With r²SCAN, we obtain for Ba10Gd4YCu15O35 [Pmmm] a max. atomic moment of 6.88 μB, a magnetisation μ_0M of 0.00 T, a modulus of the electron spin polarization P(E_F) of 0.00 % and an E(lowest non-FM order) − E(FM) of -66 meV per magnetic atom. With AM05, we obtain for Ta4Mo [P-1] a theoretical VBM–CBM gap of 0.00 eV. With r²SCAN, we obtain for Ag2BiMnS4 [Pmn21] a μ_Mn of 3.78 μB. With r²SCAN, we obtain for CaYAgSe3 [C2/m] a closest Ag–Se contact distance of 2.61 Å, a closest Y–Se contact distance of 2.87 Å and a closest Ca–Se contact distance of 3.03 Å.